Calculated properties

CdInPS [R3m]
functional: r2SCAN+rVV10
mean linear expansion coefficient α at 1000 K: 5.3 10⁻⁶/K
mean linear expansion coefficient α at 1300 K: 5.3 10⁻⁶/K

Pd4S [P-421c]
functional: r2SCAN
mean linear expansion coefficient α at 100 K: 11.8 10⁻⁶/K
mean linear expansion coefficient α at 200 K: 14.9 10⁻⁶/K
mean linear expansion coefficient α at room temperature: 15.7 10⁻⁶/K
mean linear expansion coefficient α at 400 K: 16.0 10⁻⁶/K
mean linear expansion coefficient α at 500 K: 16.2 10⁻⁶/K
mean linear expansion coefficient α at 700 K: 16.4 10⁻⁶/K